DFT results

| crystal | method | remark | Schottky barrier height for electrons [eV] | Schottky barrier height for holes [eV] |
|---|---|---|---|---|
| Ta5As4 deposited on c-BN(001) | r²SCAN with HSE06 band edges | this method failed its lab check | 3.22 | 2.56 |
| Zn(0001)–1L-WS2 interface | r²SCAN+rVV10 with HSE06 band edges | this method failed a lab check: a barrier's change between two contacts, against spectra | 0.624 | 1.442 |
| film of cubic Pt(110) on tetragonal RuIn3(101) | r²SCAN+rVV10 with HSE06 band edges | this method failed a lab check: a barrier's change between two metals on one substrate | 0.251 | 0.308 |
| NiGa on Si(111) | r²SCAN with HSE06 band edges | this method failed its lab check | 0.57 | 0.55 |
| film of cubic Pt(110) on tetragonal ZnCN2(110) | r²SCAN+rVV10 with HSE06 band edges | this method failed a lab check: a barrier's change between two metals on one substrate | 2.80 | 2.12 |
| film of cubic ZrIr3(110) on cubic SrTiO3(100), coincidence cell 4 | r²SCAN+rVV10 with HSE06 band edges | this method failed a lab check: a barrier's change between two metals on one substrate | 0.440 | 2.90 |
| film of cubic AcH2(111) on monoclinic Ba2Bi2O5(10-1) | r²SCAN+rVV10 with HSE06 band edges | this method failed a lab check: a barrier's change between two metals on one substrate | -0.233 | 2.96 |
| film of hexagonal Ti2AlC(0001) on cubic KHgF3(110) | r²SCAN+rVV10 with HSE06 band edges | this method failed a lab check: a barrier's change between two metals on one substrate | -0.29 | 2.45 |